Simulation summary

| Formula | Symmetry | Method | Remark | Magnetic moment [μB/formula unit] |
|---|---|---|---|---|
| Bi2SbSe4 | #12 | r²SCAN+rVV10 | - | 0.00 |
| NbRuIn2Sn3 | #47 | DFT (r2SCAN) | - | 0.00 |
| RbLuF4 | #11 | DFT-PBEsol | - | 0.00 |
| BaPtAl | P213 | DFT (r2SCAN) | - | 0.00 |
| CeRhTl5 | #123 | DFT (r2SCAN) | the magnetic order is undecided | 1.15 |
| MnSn2 | I4/mmm | DFT-PBEsol | not the ground state | 3.35 |
| GdRhZn | #62 | DFT (r2SCAN) | - | 0.00 |
| Ir3VO6 | #146 | DFT (LDA) | another spin order may be lower | 2.00 |
| BaMoPO6 | #149 | vdW-DF-cx | another spin order may be lower | 0.98 |
| Ag4Ta7VF48 | #1 | r²SCAN+D4 | the magnetic order is undecided | 4.00 |
| CeAu2Mg | #225 | DFT (LDA) | - | 0.48 |
| MgCd2ZnTe4 | #82 | hybrid DFT (HSE06) | - | 0.00 |